Computed values

Q: What does r2SCAN+rVV10 with HSE06 band edges give for Cd on Te's site in MgCdTe2 (Pmc21) (site 2a at 0 0.16 0.63, in the growth that favours it most)?
A: The formation energy at the VBM for charge state +2 is 0.32 eV, the formation energy at the VBM for charge state +1 is 1.44 eV, the formation energy at the VBM for charge state 0 is 2.71 eV, the formation energy at the VBM for charge state -1 is 4.71 eV, the formation energy at the VBM for charge state -2 is 7.22 eV and the formation energy at the VBM for charge state -3 is 10.31 eV.

Q: What does r2SCAN with HSE06 band edges give for Va_Y in rhombohedral O6ScY3 (R-3, No. 148) (in the growth environment that most promotes this defect)?
A: The formation energy at the VBM for charge state +1 is 5.03 eV, the formation energy at the VBM for charge state 0 is 6.11 eV, the formation energy at the VBM for charge state -2 is 9.06 eV and the formation energy at the VBM for charge state -3 is 11.13 eV.

Q: What does r2SCAN+rVV10 with HSE06 band edges give for Se vacancy in Sb4Se3S3 (P21/m) (site 2e at 0.82 0.25 0.71, in the growth that favours it most) (remark: further charges may be stable)?
A: The formation energy at the VBM for charge state +2 is -0.87 eV, the formation energy at the VBM for charge state +1 is 0.44 eV and the formation energy at the VBM for charge state 0 is 1.18 eV.

Task: estimate the r2SCAN with HSE06 band edges result for Si_N in aluminum nitride (in the growth environment that most promotes this defect) (remark: further charges may be stable).
Answer: formation energy at the VBM for charge state +2 1.81 eV, formation energy at the VBM for charge state +1 3.59 eV, formation energy at the VBM for charge state 0 6.01 eV and formation energy at the VBM for charge state -1 9.09 eV